DFT results

Formula & Functional & Remark & Result \\
\hline
Ta(110) (Im-3m) grown on Si3Ge(112) (P-4m2) [diamond structure (110)] & r2SCAN+rVV10 & this method failed a lab check: work of separation & ideal work of separation 3.82 J/m^2 \\
CaSnO3(001) (Pnma) grown on BaSiN2(010) (Cmce) & r2SCAN+rVV10 & - & ideal work of separation 0.682 J/m^2; d_min (film–substrate) 2.74 Å; dipole-induced potential shift at the interface 2.03 eV \\